Computed values

compound; symmetry; system; method; remark; result
TaTiCN; Pmm2; -; HSE12; -; "density of states within about 0.2 eV of the Fermi energy 0.392 states/eV per atom; mean Fermi velocity ⟨vF⟩ 3.870 10⁵ m/s"
Zr2VFe3; R-3m; -; DFT (LDA); doubtful: it relaxed to a cell whose proportions differ from the given one's by over 8%; "density of states within about 0.2 eV of the Fermi energy 1.075 states/eV per atom; spin polarisation near the Fermi level -17.02 %; maximum atom-resolved spin moment 0.338 μB"
L12 MgPt₃(111) surface; -; 11.3 Å film; DFT-r2SCAN; -; density of states within about 0.2 eV of the Fermi energy 0.872 states/eV per atom
Sn2SSe2Te; P3m1; -; r2SCAN+rVV10; -; density of states within about 0.2 eV of the Fermi energy 0.159 states/eV per atom
TiTaPtAl₅; Pmm2; -; DFT-HSE06; -; density of states within about 0.2 eV of the Fermi energy 0.362 states/eV per atom
Ti2NiAg; Fm-3m; -; SCAN; -; "density of states within about 0.2 eV of the Fermi energy 1.594 states/eV per atom; mean Fermi velocity ⟨vF⟩ 2.368 10⁵ m/s"
VTiSe₃Te; Cm; -; rev-vdW-DF2; doubtful; density of states within about 0.2 eV of the Fermi energy 0.606 states/eV per atom
MnIrNiAl; Pmmm; -; rMS-RPBEl; -; "density of states within about 0.2 eV of the Fermi energy 0.358 states/eV per atom; mean Fermi velocity ⟨vF⟩ 4.734 10⁵ m/s; spin polarisation near the Fermi level 28.99 %; maximum atom-resolved spin moment 3.588 μB"
Mg8PdAu2; Immm; (001) surface, 6.2 Å film; HSEsol; doubtful; density of states within about 0.2 eV of the Fermi energy 0.320 states/eV per atom
Hf₄Mo; C2/m; -; HSEsol; -; "density of states within about 0.2 eV of the Fermi energy 0.751 states/eV per atom; total energy with respect to the R3̄m structure 14.07 meV/atom"
SrRhZn; P4/nmm; (100) surface, 11.2 Å film; r2SCAN+rVV10+SOC; doubtful; density of states within about 0.2 eV of the Fermi energy 0.462 states/eV per atom
In₂P₃N₅; I4̄m2; at 2 GPa; DFT-PBEsol; -; density of states within about 0.2 eV of the Fermi energy 0.282 states/eV per atom
Zn₂Si; Fm3̄m; +2% biaxial strain in the (001) plane; DFT-PBEsol; -; "density of states within about 0.2 eV of the Fermi energy 0.222 states/eV per atom; mean Fermi velocity ⟨vF⟩ 9.885 10⁵ m/s; strain energy 3.838 meV/atom; average of the two in-plane principal stresses (tension taken as positive) 1.531 GPa"
L12 TiCo₃; -; -; PBEsol+SOC; -; "density of states within about 0.2 eV of the Fermi energy 1.344 states/eV per atom; maximum atom-resolved spin moment 0.958 μB; largest absolute orbital contribution to an atom's magnetic moment 0.050 μB"
WMoRhCu; Pmmm; on the lattice of WMoRhPt; WC; -; "density of states within about 0.2 eV of the Fermi energy 1.014 states/eV per atom; mean Fermi velocity ⟨vF⟩ 3.402 10⁵ m/s"
ScTaIr₂; Cmmm; -; DFT-PBEsol; -; "density of states within about 0.2 eV of the Fermi energy 0.739 states/eV per atom; mean Fermi velocity ⟨vF⟩ 4.441 10⁵ m/s; shear modulus (VRH average) 83.44 GPa; aggregate Young's modulus Y (VRH) 224.0 GPa; unscreened plasma energy averaged over polarisation directions 5.515 eV; ρ0λ averaged over transport directions 8.705 10⁻¹⁶ Ω m²"